C3Ti2V (No. 71) was studied in r2SCAN meta-GGA, where its superconducting gap variation across the Fermi surface (r2SCAN, SOC-corrected where applicable) equals 60 %, its clean-limit London penetration depth (r2SCAN, with any spin-orbit correction) equals 52 nm, its coherence length ξ of the defect-free superconductor from r2SCAN, with any correction for spin-orbit interaction equals 112 nm, its λ⟨ω²⟩ (r2SCAN, with any SOC correction) equals 1229 meV², its α²F-weighted log-average phonon energy from r2SCAN, including any correction for SOC equals 37.0 meV and its thermodynamic critical field Hc at 0 K equals 44 mT.